Ga2SrH2 [P-3m1, no. 164] was studied in DFT-r2SCAN, where its CIE L* equals 70, its redness (a*) equals 1, its CIELAB b* (+ yellow, − blue) equals -1 and its chroma C* equals 2.

Within DFT-r2SCAN, the (010) surface of C49 TiSi2 [Cmcm] is found to have a surface energy per unit area of 1.80 J/m².

I-42d CdGeAs2(100) on I-42d MgSiAs2(001), fit 3 was studied in r2SCAN+rVV10 with dielectric-dependent hybrid r2SCAN band edges (remark: not checked against measurements), where its band offset VBM(CdGeAs2) − VBM(MgSiAs2) equals 0.51 eV and its band offset CBM(CdGeAs2) − CBM(MgSiAs2) equals -1.01 eV.

Within DFT-r2SCAN, Ta63TlN64 [Fm-3m, no. 225] (no spin) is found to have a ρ_calc of 15.01 g/cc, a cohesive energy E_c of 7.27 eV per atom and a total DOS at the Fermi energy of 0.323 per eV per atom.

Within DD-RSH-CAM, the Sr_In defect in c-In2O3 (site 8a at 0 0 0) (remark: further charges may be stable) is found to have a (+/0) CTL above the VBM of 1.54 eV, a (+/0) CTL below the CBM of 2.16 eV, a (0/-) CTL above the VBM of 1.71 eV and a (0/-) CTL below the CBM of 1.99 eV.

melt-quenched amorphous Zr-Si-O (cation ratio Zr:Si = 51:49) was studied in r2SCAN+rVV10 (remark: a learned potential made the glass), where its mean Born charge of O equals -2.10 e, its mean Born charge of Si equals 3.54 e and its mean Born charge of Zr equals 4.82 e.

Cu3Mg3S4Te2 [P3m1, no. 156] (at 4 GPa) was studied in DFT-PBEsol, where its softest optical mode frequency at q = 0 (negative if unstable) equals -25.76 cm-1.

Within r2SCAN+rVV10, Bi2InAu2 [P6_3/mmc, no. 194] is found to have an average volume of gold atoms by Bader partitioning of 24.7 Å^3, an average volume of indium atoms by Bader partitioning of 22.5 Å^3 and an average volume of bismuth atoms by Bader partitioning of 28.5 Å^3.

Within DFT-r2SCAN, SrIrGe2 [Cmcm] is found to have a V_zz(Sr) of 2.20 ×10²¹ V/m², a Sr quadrupolar asymmetry parameter η_Q of 0.12, a Sr quadrupolar coupling constant C_Q (absolute value) of 16.2 MHz and a highest NQR transition frequency for Sr of 2.70 MHz.

VTa2O6 [P4_2/mnm, no. 136] was studied in PBEsol+DMFT at 600 K, where its magnetic-ion share of the DMFT DOS at the gap edge where that share is smaller (0 if gapless or if a wide band sets the gap) equals 8 %.

Within r2SCAN+U, the (11-20) surface of paraelectric hexagonal YMnO3 [P63/mmc] (ending in YMnO3 over YMnO3, from the bulk band edges) is found to have an E_vac − E_VBM of 4.70 eV.

UCs2O4 [I4/mmm, no. 139] (+2.25% biaxial strain in the (001) plane) was studied in DFT-r2SCAN, where its length of lattice vector a equals 4.502 Å, its c-axis lattice parameter equals 14.73 Å, its ρ_calc equals 6.317 g/cc, its nearest-neighbor distance averaged over all atoms equals 2.368 Å, its first-shell Cs bond distance (max.) equals 3.210 Å and its out-of-plane strain ε_⊥ for the (001) orientation equals -1.662 %. In the lab, unstrained UCs2O4 (I4/mmm) shows a density of 6.59 g/cm³ (ceramic, 298 K, theoretical density from X-ray lattice parameters, spark plasma sintered sample, powder XRD). In the lab, unstrained UCs2O4 (K2MgF4 type, I4/mmm) shows a = 4.38, c = 14.79 Å.